Simulation summary

Nb-Ir compound NbIr5 in P2/m, #10 by LDA -> calculated energy gap 0.00 eV
CaAu2In5 in Immm by r²SCAN -> calculated energy gap 0.00 eV
strontium calcium oxide (SrCa3O4) in Pm-3m, #221 by HSE06 -> calculated energy gap 5.02 eV
Si2ON2 in Cmc2_1, #36 by r²SCAN -> calculated energy gap 5.61 eV
potassium radium tin telluride (K2RaSnTe4) in I-42m, #121 by HSE06 -> calculated energy gap 1.57 eV
gold manganese germanide (Au2MnGe) in Pmma, #51 by r²SCAN -> calculated energy gap 0.00 eV
C20H36BrCuN4 in I-4m2 by HSE06 -> calculated energy gap 4.70 eV
In4AsSb3 in P-4m2, #115 by LDA -> calculated energy gap 0.00 eV
sodium yttrium plutonium sulfide (NaYPu2S4) in P2/m, #10 by HSE06 -> calculated energy gap 0.00 eV
cobalt manganese oxide (Co3Mn5O16) in Cm, #8 by HSE06 -> calculated energy gap 2.49 eV
Pb5SiC4 in Cm, #8 by GAM -> calculated energy gap 0.00 eV
Li2BaMg(PO4)2 in P-3, #147 by HSE06 -> calculated energy gap 7.90 eV